Computed values

r²SCAN+rVV10 gives CsGaSnTe3 (Cmcm) a mean Bader charge (Cs) of 0.77 e, a mean Bader charge (Ga) of 0.64 e, a mean Bader charge (Sn) of 0.75 e and a mean Bader charge (Te) of -0.72 e.
r²SCAN+U gives orthoferrite TmFeO3 a mean Bader charge (Tm) of 2.20 e, a mean Bader charge (Fe) of 1.89 e and a mean Bader charge (O) of -1.37 e.
r²SCAN gives Y4SnGe2 (I-42d) a mean Bader charge (Y) of 1.60 e, a mean Bader charge (Sn) of -2.09 e and a mean Bader charge (Ge) of -2.15 e.
r²SCAN predicts that W2Mo9 (C2/m) has a mean Bader charge (W) of -0.12 e and a mean Bader charge (Mo) of 0.03 e.